Formula, Space group, System, Method, Result
tetragonal ScPt₂Ga, I4/mmm, -, DFT-r2SCAN, modulus of the gallium nuclear quadrupole coupling e²Qq/h 6.72 MHz; highest NQR transition frequency for Ga 3.36 MHz
tetragonal AlGe₂Sb, I4̄2d, -, DFT-r2SCAN, electron effective mass m* 0.15 m_0
Ti8Sn2C3N3, P-3m1, -, DFT-r2SCAN, bulk modulus B 198 GPa
tetragonal CrAu₄, I4/m, -, DFT (LDA), calculated band-gap energy 0.00 eV
Co(0001)/AlF₃(112̄0), -, -, r2SCAN+rVV10 with HSE06 band edges, n-SBH 2.00 eV
La6Sn2SbTe3, C2/m, -, r2SCAN+rVV10, volume 34.8 Å³ per atom
BiAsO4, P21/c, "N on O's site, site 4e at 0.36 0.6 0.03, in the growth that favours it most", r2SCAN with HSE06 band edges, "formation energy (charge +1, Fermi level at VBM) 2.70 eV; formation energy (charge 0, Fermi level at VBM) 3.71 eV; formation energy (charge -1, Fermi level at VBM) 5.28 eV"
orthorhombic calcium magnesium dioxide, Pmmn, -, DFT-HSE06, "calculated smallest direct band-gap energy Eg,dir 5.95 eV; calculated energy gap including spin-orbit interaction 5.95 eV"